YBi₂O₄Cl (No. 123), temperature: 300 K | DFT (r2SCAN) | frequency at 50% cumulative lattice thermal conductivity for 100 nm grains: 76 cm-1 | frequency at 90% cumulative lattice thermal conductivity for 100 nm grains: 327 cm-1
SrLaAgSe3 (Pnma), at 300 K | r2SCAN+rVV10 | frequency at 50% cumulative lattice thermal conductivity for 100 nm grains: 41 cm-1 | frequency at 90% cumulative lattice thermal conductivity for 100 nm grains: 110 cm-1
La₃BeScS₇ (No. 173), temperature: 300 K | DFT (r2SCAN) | frequency at 50% cumulative lattice thermal conductivity for 100 nm grains: 46 cm-1 | frequency at 90% cumulative lattice thermal conductivity for 100 nm grains: 248 cm-1
WMoSe₃S (No. 156), temperature: 600 K | r2SCAN+rVV10 | frequency at 50% cumulative lattice thermal conductivity for 100 nm grains: 90 cm-1 | frequency at 90% cumulative lattice thermal conductivity for 100 nm grains: 138 cm-1
Mg₄Sb₂O₉ (No. 165), temperature: 300 K | DFT (r2SCAN) | frequency at 50% cumulative lattice thermal conductivity for 100 nm grains: 95 cm-1 | frequency at 90% cumulative lattice thermal conductivity for 100 nm grains: 251 cm-1
BiGaSeO₆ (No. 163), temperature: 300 K | DFT (r2SCAN) | frequency at 50% cumulative lattice thermal conductivity for 100 nm grains: 88 cm-1 | frequency at 90% cumulative lattice thermal conductivity for 100 nm grains: 306 cm-1
EuHfS3 (Pnma), at 600 K | DFT (r2SCAN) | frequency at 50% cumulative lattice thermal conductivity for 100 nm grains: 53 cm-1 | frequency at 90% cumulative lattice thermal conductivity for 100 nm grains: 137 cm-1
barium tungstate (BaWO₄) (No. 14), temperature: 600 K | DFT (r2SCAN) | frequency at 50% cumulative lattice thermal conductivity for 100 nm grains: 45 cm-1 | frequency at 90% cumulative lattice thermal conductivity for 100 nm grains: 392 cm-1
Ba₂AuSe (No. 59), temperature: 300 K | r2SCAN+rVV10 | frequency at 50% cumulative lattice thermal conductivity for 100 nm grains: 43 cm-1 | frequency at 90% cumulative lattice thermal conductivity for 100 nm grains: 72 cm-1
VCr₂Ga (No. 40), temperature: 300 K | DFT (r2SCAN) | frequency at 50% cumulative lattice thermal conductivity for 100 nm grains: 130 cm-1 | frequency at 90% cumulative lattice thermal conductivity for 100 nm grains: 210 cm-1
neodymium ferroborate (NdFe₃(BO₃)₄) (No. 155), temperature: 600 K | r2SCAN+U | frequency at 50% cumulative lattice thermal conductivity for 100 nm grains: 108 cm-1 | frequency at 90% cumulative lattice thermal conductivity for 100 nm grains: 301 cm-1
RhTaO4 (I41md), at 300 K | DFT (r2SCAN) | frequency at 50% cumulative lattice thermal conductivity for 100 nm grains: 118 cm-1 | frequency at 90% cumulative lattice thermal conductivity for 100 nm grains: 263 cm-1